DFT results

VMoO5 [P4/n]
functional: Boltzmann equation in r2SCAN+U+rVV10
remark: without scattering by spins
κ_lat along the lowest-conductivity axis (T = 300 K, BTE, r²SCAN+U): 2.93 W m-1 K-1
lattice thermal conductivity anisotropy κ_max/κ_min at 300 K (r2SCAN+U, BTE): 2.43
directionally averaged κ_L at 300 K (BTE, r2SCAN+U): 5.72 W m-1 K-1
average lattice thermal conductivity at 300 K for a grain size of 20 nm (r2SCAN+U+rVV10): 2.8 W m-1 K-1

LuRhO3 [Pnma]
functional: DFT (r2SCAN)
vibrational contribution to the free energy at 50 K: 64 meV/atom
vibrational contribution to the free energy at 100 K: 62 meV/atom
vibrational contribution to the free energy at 200 K: 52 meV/atom
vibrational contribution to the free energy at 298 K: 34 meV/atom
vibrational contribution to the free energy at 600 K: -57 meV/atom
vibrational contribution to the free energy at 1000 K: -234 meV/atom

BaNiC2 [Amm2]
functional: HSE06 + SOC
undoped electrical conductivity over relaxation time along the a axis at 600 K: 0.0033 ×10¹⁸ per Ω m s
undoped electrical conductivity over relaxation time along the a axis at 900 K: 0.078 ×10¹⁸ per Ω m s
undoped conductivity σ along lattice vector b divided by scattering time τ at 600 K: 0.0059 ×10¹⁸ per Ω m s
undoped conductivity σ along lattice vector b divided by scattering time τ at 900 K: 0.14 ×10¹⁸ per Ω m s
undoped electrical conductivity over relaxation time along the c axis at 600 K: 0.0060 ×10¹⁸ per Ω m s
undoped electrical conductivity over relaxation time along the c axis at 900 K: 0.14 ×10¹⁸ per Ω m s

C12H22CaO14 [C2, #5], electrons in the conduction band
functional: r2SCAN + SOC
remark: The electrons are so heavy that they may hop rather than move in bands, which the calculation assumes
thermopower at 300 K for a doping level of 1e+18 cm⁻³: -690 μV/K
thermopower at 300 K for a doping level of 1e+19 cm⁻³: -491 μV/K
thermopower at 300 K for a doping level of 1e+20 cm⁻³: -292 μV/K
thermopower at 300 K for a doping level of 1e+21 cm⁻³: -91 μV/K